r2SCAN with HSE06 band edges predicts that a S$_{O}$ center in Sn$_3$O$_4$ [#135] (8h site at (0.1, 0.62, 0), under the most favorable growth conditions for the defect) has a formation energy with Fermi level at valence band top (charge 0) of 1.05 eV. r2SCAN with spin–orbit coupling gives LaCrFeP$_2$ [#119] a magnetic anisotropy constant of 1.76 MJ/m³, a magnetic anisotropy energy of 0.46 meV per magnetic atom, a magnetic anisotropy field of 8.7 T, a magnetic hardness parameter of 2.92, a bound on the energy product of 51 kJ/m³ and a spin magnetisation of 0.51 T. r²SCAN gives BaPdPt$_2$In$_4$ [#166] a unscreened plasma energy of free electrons of 4.71 eV, a least unscreened plasma energy over polarisations of 2.27 eV, a lowest plasmon of 11.19 eV, a plasmonic quality −ε1/ε2 at 633 nm of 0.85, a sunlight absorbed by an opaque piece of 37 % and a daylight through a 10 nm film of 46 %. CAM-B3LYP gives stannite Ag$_2$ZnSnS$_4$ (biaxially strained by +1% in the (001) plane) a lowest optical phonon at the zone centre (negative if imaginary) of 55.41 cm⁻¹. r²SCAN predicts that CsCd(NO2)3 [R3] has an electron effective mass of 20.00 m_e. r²SCAN predicts that a (110) slab of La$_3$Ag$_4$Sn$_2$Ge$_2$ [#12] (film 12.9 angstroms in thickness) has a work function of 3.49 eV. MACE-MPA-0 (machine-learned potential) gives Au$_6$InSn [#187] a formation energy of -0.09 eV/atom. r2SCAN+rVV10 gives ZnTe(110) (F$\bar{4}$3m) covered by TiSi$_2$(010) (Cmcm) a shortest distance across of 2.61 Å and an interface dipole of -1.02 eV. PET-MAD-S 1.6 (machine-learned potential) predicts that a Bi$_{Pt}$ center in 1T-PtTe$_2$ (1 of 9 replaced) has a substitution energy of 1.65 eV. r²SCAN predicts that ZnSi$_8$S [#160] has a formation energy of -0.13 eV/atom. r2SCAN with HSE06's shift gives amorphous In$_2$O$_3$-ZnO-SnO$_2$ (31.9 mol% ZnO and 29.2 mol% SnO$_2$, balance In$_2$O$_3$) (remark: a learned potential made the glass) a refractive index at 633 nm of 2.141. HSE03 gives BaAgAuF6 [C2] (remark: doubtful: this method may have relaxed the cell to another structure than the given one) a calculated smallest direct gap of 2.440 eV.